First-principles data

With r2SCAN+rVV10, we obtain for tetragonal AgInGeTe₄ [I4̄] a maximum phonon frequency of 234 cm^-1, a highest zone-centre LO frequency of 234 cm^-1, a phonon band center of 112 cm^-1, a Debye characteristic temperature from the first moment of the phonon spectrum of 215 K, a largest frequency gap in the phonon band structure of 40 cm^-1 and a vibrational zero-point energy of 20.8 meV atom⁻¹. Calculations on monoclinic sodium orthothioborate (Na₃BS₃) [C2/c] with r2SCAN meta-GGA yield a maximum phonon frequency of 842 cm^-1, a highest zone-centre LO frequency of 842 cm^-1, a phonon band center of 247 cm^-1, a Debye characteristic temperature from the first moment of the phonon spectrum of 473 K, a largest frequency gap in the phonon band structure of 284 cm^-1 and a vibrational zero-point energy of 45.9 meV atom⁻¹. With r2SCAN+rVV10, we obtain for orthorhombic Na₅CaBr₇ [Cmcm] a maximum phonon frequency of 232 cm^-1, a highest zone-centre LO frequency of 232 cm^-1, a phonon band center of 119 cm^-1, a Debye characteristic temperature from the first moment of the phonon spectrum of 228 K, a largest frequency gap in the phonon band structure of 0 cm^-1 and a vibrational zero-point energy of 22.1 meV atom⁻¹. With r2SCAN meta-GGA, we obtain for LiSr2Fe2N3 [C2/c] a maximum phonon frequency of 676 cm^-1, a highest zone-centre LO frequency of 676 cm^-1, a phonon band center of 309 cm^-1, a Debye characteristic temperature from the first moment of the phonon spectrum of 593 K, a largest frequency gap in the phonon band structure of 82 cm^-1 and a vibrational zero-point energy of 57.5 meV atom⁻¹. Calculations on orthorhombic RhPTe [Pbca] with r2SCAN meta-GGA yield a maximum phonon frequency of 405 cm^-1, a highest zone-centre LO frequency of 405 cm^-1, a phonon band center of 223 cm^-1, a Debye characteristic temperature from the first moment of the phonon spectrum of 427 K, a largest frequency gap in the phonon band structure of 89 cm^-1 and a vibrational zero-point energy of 41.4 meV atom⁻¹. Calculations on Li6PS5I [Cc] with r2SCAN meta-GGA yield a maximum phonon frequency of 587 cm^-1, a highest zone-centre LO frequency of 587 cm^-1, a phonon band center of 264 cm^-1, a Debye characteristic temperature from the first moment of the phonon spectrum of 507 K, a largest frequency gap in the phonon band structure of 49 cm^-1 and a vibrational zero-point energy of 49.2 meV atom⁻¹. With r2SCAN meta-GGA, we obtain for NaTlO2 [R-3m] a maximum phonon frequency of 468 cm^-1, a highest zone-centre LO frequency of 468 cm^-1, a phonon band center of 244 cm^-1, a Debye characteristic temperature from the first moment of the phonon spectrum of 469 K, a largest frequency gap in the phonon band structure of 0 cm^-1 and a vibrational zero-point energy of 45.5 meV atom⁻¹. Calculations on cubic LiBa₄Sb₃O₁₂ [Im3̄m] with r2SCAN meta-GGA yield a maximum phonon frequency of 754 cm^-1, a highest zone-centre LO frequency of 735 cm^-1, a phonon band center of 300 cm^-1, a Debye characteristic temperature from the first moment of the phonon spectrum of 576 K, a largest frequency gap in the phonon band structure of 57 cm^-1 and a vibrational zero-point energy of 55.9 meV atom⁻¹. Calculations on orthorhombic Ag₂ScAsSe₄ [Imma] with r2SCAN meta-GGA (remark: has imaginary modes; may be too low, without LO-TO splitting) yield a maximum phonon frequency of 256 cm^-1. Calculations on tetragonal Zr₅Ni₄Al [P4/m] with r2SCAN meta-GGA yield a maximum phonon frequency of 301 cm^-1, a phonon band center of 162 cm^-1, a Debye characteristic temperature from the first moment of the phonon spectrum of 310 K, a largest frequency gap in the phonon band structure of 32 cm^-1, a vibrational zero-point energy of 30.1 meV atom⁻¹ and an isochoric specific heat capacity (298 K) of 0.328 kJ/(kg K). Calculations on Ba2ZnSe3 [Pnma] with r2SCAN+rVV10 yield a maximum phonon frequency of 226 cm^-1, a phonon band center of 115 cm^-1, a Debye characteristic temperature from the first moment of the phonon spectrum of 220 K, a largest frequency gap in the phonon band structure of 0 cm^-1, a vibrational zero-point energy of 21.4 meV atom⁻¹ and an isochoric specific heat capacity (298 K) of 0.252 kJ/(kg K). With r2SCAN meta-GGA, we obtain for monoclinic SrMgGe₂O₆ [C2/c] a maximum phonon frequency of 893 cm^-1, a highest zone-centre LO frequency of 871 cm^-1, a phonon band center of 384 cm^-1, a Debye characteristic temperature from the first moment of the phonon spectrum of 737 K, a largest frequency gap in the phonon band structure of 156 cm^-1 and a vibrational zero-point energy of 71.4 meV atom⁻¹. With r2SCAN+U, we obtain for monoclinic MnAsO₄·H₂O [C2/c] a maximum phonon frequency of 3338 cm^-1, a highest zone-centre LO frequency of 3335 cm^-1, a phonon band center of 698 cm^-1, a Debye characteristic temperature from the first moment of the phonon spectrum of 1339 K, a largest frequency gap in the phonon band structure of 1628 cm^-1 and a vibrational zero-point energy of 129.8 meV atom⁻¹. Calculations on monoclinic Co(C₁₀H₈N₂)(C₂O₄) [C2] with r2SCAN+rVV10 yield a maximum phonon frequency of 3179 cm^-1, a highest zone-centre LO frequency of 3179 cm^-1, a phonon band center of 1023 cm^-1, a Debye characteristic temperature from the first moment of the phonon spectrum of 1963 K, a largest frequency gap in the phonon band structure of 1481 cm^-1 and a vibrational zero-point energy of 190.3 meV atom⁻¹. Calculations on trigonal palladium(II) fluorosulfate (PdS₂O₆F₂) [P3̄] with r2SCAN+rVV10 yield a maximum phonon frequency of 1312 cm^-1, a highest zone-centre LO frequency of 1312 cm^-1, a phonon band center of 484 cm^-1, a Debye characteristic temperature from the first moment of the phonon spectrum of 928 K, a largest frequency gap in the phonon band structure of 209 cm^-1 and a vibrational zero-point energy of 90.0 meV atom⁻¹. With r2SCAN+rVV10, we obtain for Rb2Mn3Se4 [Ibam] a maximum phonon frequency of 263 cm^-1, a highest zone-centre LO frequency of 263 cm^-1, a phonon band center of 131 cm^-1, a Debye characteristic temperature from the first moment of the phonon spectrum of 252 K, a largest frequency gap in the phonon band structure of 0 cm^-1 and a vibrational zero-point energy of 24.4 meV atom⁻¹. Calculations on monoclinic NiSiSe₃ [C2/m] with r2SCAN+rVV10 yield a maximum phonon frequency of 476 cm^-1, a phonon band center of 208 cm^-1, a Debye characteristic temperature from the first moment of the phonon spectrum of 400 K, a largest frequency gap in the phonon band structure of 67 cm^-1, a vibrational zero-point energy of 38.7 meV atom⁻¹ and an isochoric specific heat capacity (298 K) of 0.347 kJ/(kg K). Calculations on Sr2MgRhO6 [I4/m] with r2SCAN meta-GGA (remark: may be too low, without LO-TO splitting) yield a maximum phonon frequency of 759 cm^-1. Calculations on Sn(SO4)2·2H2O [P21/c] with r2SCAN+rVV10 yield a maximum phonon frequency of 3105 cm^-1, a highest zone-centre LO frequency of 3104 cm^-1, a phonon band center of 768 cm^-1, a Debye characteristic temperature from the first moment of the phonon spectrum of 1474 K, a largest frequency gap in the phonon band structure of 1276 cm^-1 and a vibrational zero-point energy of 142.9 meV atom⁻¹. Calculations on monoclinic Mg₄MnO₅ [C2/m] with r2SCAN+U yield a maximum phonon frequency of 677 cm^-1, a highest zone-centre LO frequency of 669 cm^-1, a phonon band center of 370 cm^-1, a Debye characteristic temperature from the first moment of the phonon spectrum of 710 K, a largest frequency gap in the phonon band structure of 0 cm^-1 and a vibrational zero-point energy of 68.8 meV atom⁻¹. With r2SCAN meta-GGA, we obtain for HfFeIrGa [F-43m] (remark: may be too low, without LO-TO splitting) a maximum phonon frequency of 233 cm^-1. Calculations on trigonal CaNbSbO₆ [P3̄1c] with r2SCAN meta-GGA yield a maximum phonon frequency of 728 cm^-1, a highest zone-centre LO frequency of 725 cm^-1, a phonon band center of 372 cm^-1, a Debye characteristic temperature from the first moment of the phonon spectrum of 714 K, a largest frequency gap in the phonon band structure of 52 cm^-1 and a vibrational zero-point energy of 69.3 meV atom⁻¹. With r2SCAN meta-GGA, we obtain for triclinic AgMgF₆ [P1̄] a maximum phonon frequency of 620 cm^-1, a highest zone-centre LO frequency of 615 cm^-1, a phonon band center of 283 cm^-1, a Debye characteristic temperature from the first moment of the phonon spectrum of 542 K, a largest frequency gap in the phonon band structure of 25 cm^-1 and a vibrational zero-point energy of 52.6 meV atom⁻¹. With r2SCAN+U, we obtain for monoclinic Mn₂AsPO₇ [Cm] a maximum phonon frequency of 1123 cm^-1 and a highest zone-centre LO frequency of 1119 cm^-1.